Calculated properties

Formula & Space group & Method & Result \\
\hline
SnInTe & R-3m & r2SCAN+rVV10 & r.m.s. amplitude of thermal vibration of In transverse to the c-axis at T = 298 K 0.145 Å; r.m.s. amplitude of thermal vibration of Te transverse to the c-axis at T = 298 K 0.136 Å \\
Sr$_4$Ba$_3$O$_7$ & Immm & r2SCAN & r.m.s. amplitude of vibration of barium parallel to the a axis at 298 K 0.088 Å; Ba rms displacement from equilibrium along b, ⟨u_b²⟩^(1/2), at 298 K 0.084 Å; u$_{rms}$ of Ba along c at 298 K 0.088 Å; r.m.s. amplitude of vibration of strontium parallel to the a axis at 298 K 0.087 Å; Sr rms displacement from equilibrium along b, ⟨u_b²⟩^(1/2), at 298 K 0.092 Å; u$_{rms}$ of Sr along c at 298 K 0.086 Å \\